Computed values

BiSbSTe2 [R3m], sheet, 3 layers / PBE+D3(BJ) / cleavage energy 0.6 J/m²
WSSe [R3m], sheet, 1 layer / PBE+D3(BJ) / cleavage energy 0.6 J/m²
1T-TiSSe, sheet, 4 layers / LDA / cleavage energy 0.3 J/m²
Nb3MoS8 [R3m], sheet, 1 layer / PBE+D3(BJ) / cleavage energy 0.6 J/m²
rhombohedral Sb2Se2Te [R3m], sheet, 3 layers / LDA / cleavage energy 0.4 J/m²
monoclinic GeSiP2 [Cm], sheet, 3 layers / PBE+D3(BJ) (remark: doubtful) / cleavage energy 0.6 J/m²
PtSeTe [P3m1], sheet, 3 layers / PBE+D3(BJ) / cleavage energy 0.9 J/m²
3R-MoS2 [R3m], sheet, 4 layers / PBE+D3(BJ) / cleavage energy 0.6 J/m²
tolbachite (cupric chloride) [C2/m], sheet, 2 layers / SevenNet-0+D3(BJ) (machine-learned potential) / cleavage energy 0.2 J/m²
orthorhombic stannous oxide (SnO) [Pmn21], sheet, 4 layers / PBE+D3(BJ) / cleavage energy 0.4 J/m²
trigonal Ga2TeSe [P-3m1], sheet, 3 layers / PET-OMAD-S+D3(BJ) (machine-learned potential) / cleavage energy 0.6 J/m²
InGaSSe [R3m], sheet, 2 layers / LDA / cleavage energy 0.2 J/m²